We ran DFT (r2SCAN) on ScNiCu2 (I-4m2) and found that its ΔE_hull is 88 meV per atom, its cohesive energy (E_coh) is 4.34 eV/atom, its N(EF) is 0.40 per eV per atom, its unenhanced Sommerfeld coefficient γ is 3.80 mJ/(mol K²) and its crystal density is 7.22 g cm⁻³.